Calculated properties

Ag2Br2Cl (C2/c) was studied in r2SCAN+rVV10, where its unit cell volume (20 atoms) equals 485.6 Å³ and its volume per atom equals 24.28 Å³.
Within r2SCAN+rVV10, Ag$_{2}$PbZnS$_{4}$ (I$\bar{4}$, no. 82) is found to have a unit cell volume of 373.4 Å³, a number of formula units Z of 2 and a volume per atom of 23.34 Å³.
Within r2SCAN+rVV10, perovskite CsCaCl$_{3}$ is found to have a unit cell volume (Z = 1) of 154.8 Å³.
Within PET-OMat-S (machine-learned potential), Zn3SSe2 (Immm) is found to have a unit cell volume of 222.2 Å³ and a number of atoms in the cell of 12.
Within PET-OMAD-S (machine-learned potential), Si$_{2}$C (P$\bar{3}$m1, no. 164) is found to have a unit cell volume of 89.18 Å³, a number of formula units Z of 2 and a volume per atom of 14.86 Å³.
Within DFT-PBEsol, Au$_{3}$Ga (Pnma, no. 62) is found to have a unit cell volume of 280.2 Å³ and a number of formula units Z of 4.
Within DFT-PBEsol, Al3InS4Se2 (Cm) is found to have a unit cell volume (20 atoms) of 509.5 Å³.
Li7Ag2 (P-31m) was studied in MACE-MPA-0 (machine-learned potential), where its unit cell volume equals 159.8 Å³ and its number of atoms in the cell equals 9.
Within DFT-r2SCAN, CsPdAu$_{3}$C$_{6}$N$_{6}$ (P312, no. 149) is found to have a unit cell volume of 358.8 Å³ and a number of formula units Z of 1.
Al$_{4}$LaY (F$\bar{4}$3m, no. 216) was studied in PET-OMAD-S (machine-learned potential), where its unit cell volume (24 atoms) equals 497.0 Å³.
Sc$_{3}$MoRu$_{2}$ (P4/mmm, no. 123) was studied in DFT-r2SCAN, where its unit cell volume (Z = 1) equals 102.5 Å³.
Within GFN1-xTB (tight binding), Co3NiSi8 (Cmmm) is found to have a unit cell volume (24 atoms) of 333.4 Å³.